lithium rhodium oxide (LiRhO2) [R3m] by HSE06+BSE → photon energy of the first optically allowed exciton resonance 2.873 eV
RbPtO6I [P-31c] by HSE06+BSE → photon energy of the first optically allowed exciton resonance 3.225 eV